Calculations on ZrWCoSi2 (space group I-4m2) with DFT (PBEsol) yield a unit cell volume (Z = 2) of 149.4 Å³.
Calculations on CaFe11O16 (space group Cm) with r2SCAN+U yield a unit cell volume (56 atoms) of 631.1 Å³.
Calculations on güggenite (MgCu2O3) with DFT (PBE) yield a unit cell volume of 125.4 Å³, a number of atoms in the cell of 12 and a volume per atom of 10.45 Å³.
With PET-MAD-S 1.6 (machine-learned potential), we obtain for CuCdAlSe3 (space group Cm) a unit cell volume of 285.7 Å³ and a number of atoms in the cell of 12.
Calculations on Sc3Pt2Si3 (space group Cmcm) with DFT (r2SCAN) yield a unit cell volume (Z = 4) of 546.9 Å³ and a volume per atom of 17.09 Å³.
With DFT (r2SCAN), we obtain for gold(I) iodide (space group Cmme) a unit cell volume of 279.1 Å³ and a number of formula units Z of 4.
Calculations on Mg4PtRh (space group Cmmm) with SCAN yield a unit cell volume of 203.9 Å³ and a number of atoms in the cell of 12.
Calculations on MgZn3F8 (space group Immm) with PET-OMAD-S (machine-learned potential) yield a unit cell volume of 275.4 Å³ and a number of atoms in the cell of 24.
Calculations on Ca3Hg4Te (space group R-3m) with DFT (r2SCAN) yield a unit cell volume (hexagonal axes, Z = 6) of 1330 Å³.
Calculations on YAlB2O6 (space group C2/c) with DFT (r2SCAN) yield a unit cell volume (40 atoms) of 344.8 Å³.
With DFT (r2SCAN), we obtain for Ca2LaRuO6 (space group P-1) a unit cell volume of 139.2 Å³ and a number of formula units Z of 1.
With hybrid DFT (HSE06), we obtain for Ag3TeSeS2F (space group Cm) a unit cell volume of 403.2 Å³ and a number of formula units Z of 2.
With DFT (PBEsol), we obtain for CoCu (space group P-6m2) a unit cell volume of 21.77 Å³ and a number of atoms in the cell of 2.
With DFT (PBEsol), we obtain for SrIn2 (space group P6/mmm) a unit cell volume (Z = 1) of 86.47 Å³.
With HSEsol, we obtain for LaOBr (space group P213) a unit cell volume (12 atoms) of 263.9 Å³.
Calculations on magnesium orthogermanate (space group P-3m1) with SevenNet-0+D3(BJ) (machine-learned potential) yield a unit cell volume of 155.1 Å³ and a number of formula units Z of 2.